We ran DFT-r2SCAN on ErZn2 (No. 74) (remark: metallic, and in good metals electrons carry most of the heat) and found that its electronic thermal conductivity LσT at 300 K (Wiedemann–Franz) is 26 W/mK, its bulk/shear modulus ratio is 1.58, its longitudinal speed of sound is 4.06 km/s, its transverse sound velocity is 2.38 km/s, its Debye velocity is 2.64 km/s, its Debye temperature is 294 K and its theoretical minimum κL is 0.69 W/mK.